self-consistent phonons (a learned potential corrected by PBEsol, on DFT's structure as the potential relaxed it when warm) run on lithium yttrium silver sulfide (LiY₂AgS₄) in C2/m, temperature: 300 finished: vibrational free energy at 300 K (SCPH, PBEsol-corrected ML potential) = -22.4 meV atom⁻¹, vibrational entropy at 300 K (SCPH, PBEsol-corrected ML potential) = 265.6 J/(mol K)